DFT results

compound	symmetry	theory	result
umangite (Cu$_{3}$Se$_{2}$)	-	DFT-PBE	cell volume V 178.6 Å³; number of formula units Z 2
CrTiN$_{2}$	No. 166	DFT-r2SCAN	cell volume V (hexagonal axes) 110.0 Å³; number of formula units Z 3
PbHgSSe	No. 25	PET-OMAD-S (machine-learned potential)	cell volume V 104.4 Å³; number of atoms in the cell 4
Bi$_{5}$GaSe$_{4}$Te$_{5}$	No. 156	r²SCAN+D3(BJ)	cell volume V 463.4 Å³; number of formula units Z 1